Simulation summary

monoclinic Cs3VO(CO3)(O2)2 (space group Cm), at 300 K; r²SCAN; κ-weighted median phonon speed: 1.6 km/s
monoclinic Ba4TeSeS2 (space group P2/m); r²SCAN+rVV10; one-dimensional r.m.s. amplitude of vibration of barium atoms at 0 K: 0.040 Å; one-dimensional r.m.s. amplitude of vibration of tellurium atoms at 0 K: 0.040 Å; one-dimensional r.m.s. amplitude of vibration of selenium atoms at 0 K: 0.047 Å; one-dimensional r.m.s. amplitude of vibration of sulfur atoms at 0 K: 0.058 Å
cubic ordered Cd0.875Zn0.125Te (space group F-43m), substitutional As impurity at the Te site (AsTe); the study of a defect (r²SCAN+rVV10, along one configuration coordinate); FWHM of the defect emission band at 300 K: 0.13 eV
orthorhombic ordered Sn0.25Ge0.75O2 (space group Immm), O self-interstitial (O_{i}), in the growth that favours it most; r²SCAN with HSE06 band edges; ΔE_f(q = +2) with the Fermi energy at the VBM: 3.65 eV; ΔE_f(q = +1) with the Fermi energy at the VBM: 3.22 eV; ΔE_f(q = 0) with the Fermi energy at the VBM: 4.23 eV; ΔE_f(q = -1) with the Fermi energy at the VBM: 7.66 eV; ΔE_f(q = -2) with the Fermi energy at the VBM: 10.67 eV
Li3CeSb2 (space group P-3m1); r²SCAN; Ce 5d electron count per atom (filled states): 1.9; Ce 4f electron count per atom (filled states): 1.2; Ce 4f-band center vs. VBM (occupied states): -0.09 eV; Sb 5s electron count per atom (filled states): 1.6; Sb 5s-band center vs. VBM (occupied states): -8.74 eV; Sb 5p electron count per atom (filled states): 4.3
monoclinic In2AlP3 (space group C2), substitutional Pb impurity at the In site (PbIn) (site 2 of 3), 1 in 16; r²SCAN; theoretical largest eigenvalue gap in the neighborhood of the Fermi level: 1.245 eV; theoretical HOMO-LUMO gap: 0.000 eV
CaLa2Te4 (space group I-42d), at 300 K; r²SCAN+rVV10; phonon frequency below which 50% of the heat is carried: 40 cm⁻¹; phonon frequency below which 90% of the heat is carried: 108 cm⁻¹
bronze-phase titanium dioxide, interstitial H atom (H_{i}); HSE06 (remark: further charges may be stable); (+/0) charge transition level above the VBM: 3.95 eV; (+/0) charge transition level below the CBM: 0.43 eV
orthorhombic ordered Mg0.5Zn0.5Se (space group Pmc2_1); r²SCAN+rVV10 and r²SCAN; maximum longitudinal piezoelectric stress coefficient: 0.26 C/m²; maximum longitudinal piezoelectric coefficient d_33*: 4.5 pC/N; highest piezoelectric d constant for shear deformation: 8.2 pC/N; unsigned hydrostatic piezo coefficient d_h: 0.3 pC/N; max. longitudinal piezo voltage constant g: 60.9 mV m/N; maximum thickness-mode electromechanical coupling coefficient k_t²: 0.9 %
MnFeAlS4 (space group P4122); r²SCAN; formation energy from the elements: -0.94 eV atom⁻¹
Ba2AuSi2 (space group C2/m); r²SCAN; elastic stiffness C11: 68.1 GPa; elastic stiffness C12: 29.9 GPa; elastic stiffness C13: 24.2 GPa; elastic stiffness C22: 79.5 GPa; elastic stiffness C23: 26.1 GPa; elastic stiffness C33: 76.8 GPa
TlTbTe2 (space group R-3m); HSE06; relaxation-time-normalized electrical conductivity of the undoped crystal parallel to the a axis at 600 K: 0.00088 ×10¹⁸ per Ω m s; relaxation-time-normalized electrical conductivity of the undoped crystal parallel to the a axis at 900 K: 0.031 ×10¹⁸ per Ω m s; σ_cc/τ at zero doping and T = 600 K: 0.00088 ×10¹⁸ per Ω m s; σ_cc/τ at zero doping and T = 900 K: 0.031 ×10¹⁸ per Ω m s